compound & space group & method & remark & energy of mixing from GaSb and GaBi in the F-43m structure [meV/atom] \\
\hline
BiGa4Sb3 & P-43m & MS2 & doubtful: it includes the strain energy of another functional's geometry & 5.981 \\